Computed values

Task: estimate the DFT (PBEsol) result for cubic Ba6HfO8 in Fm-3m.
Answer: lowest zone-centre optic mode frequency (negative when imaginary) 23.17 1/cm, mean κ_lat (T = 300 K) 1.707 W/m-K and isotropic average of the lattice thermal conductivity tensor at 300 K in the absence of isotopic disorder 1.709 W/m-K

Task: estimate the hybrid DFT (HSE06) result for trigonal SrPbCu2Sb2 in P-3m1.
Answer: lowest zone-centre optic mode frequency (negative when imaginary) 41.42 1/cm